Simulation summary

Within r²SCAN, Cu15Al4Si in P4/mmm is found to have a conventional cell volume (20 atoms) of 239.6 Å³.

Al4P2AsSb in Pmm2 was studied in PBE+D3(BJ), where its conventional cell volume (8 atoms) equals 182.9 Å³.

Within HSE, As2In5N2P in R3m, No. 160 is found to have a conventional cell volume (hexagonal axes) of 667.6 Å³ and a number of atoms in the cell of 30.

Ba2InSmTe5 in Cmc2_1, No. 36 was studied in BEEF-vdW, where its conventional cell volume (36 atoms) equals 1391 Å³ and its volume per atom equals 38.64 Å³.

indium in I4/mmm, No. 139 was studied in GGA-PBE, where its conventional cell volume (2 atoms) equals 54.86 Å³.

B2V3 in P4/mbm, No. 127 was studied in vdW-DF3-opt2, where its conventional cell volume equals 97.28 Å³ and its number of atoms in the cell equals 10.

Within MACE-MPA-0 (machine-learned potential), Ca4O9Ta2 in P6_3/m, No. 176 is found to have a conventional cell volume of 432.4 Å³, a number of formula units Z of 2 and a volume per atom of 14.41 Å³.

Cr2O3 in R-3c was studied in r2SCAN+D3, where its conventional cell volume (hexagonal axes, Z = 6) equals 286.8 Å³.

Within MS-B86bl, AgAlZr2 in P4/mmm, No. 123 is found to have a conventional cell volume (Z = 1) of 77.63 Å³.

Within GGA-PBEsol, B34BiHgSc7Zr11 in P3m1, No. 156 is found to have a conventional cell volume (54 atoms) of 579.4 Å³.

Cs2Pb2Se3 in C2/c, No. 15 was studied in r2SCAN+rVV10, where its conventional cell volume equals 1018 Å³, its number of atoms in the cell equals 28 and its volume per atom equals 36.36 Å³.

ZB indium phosphide was studied in GGA-PBE, where its conventional cell volume equals 210.3 Å³ and its number of atoms in the cell equals 8.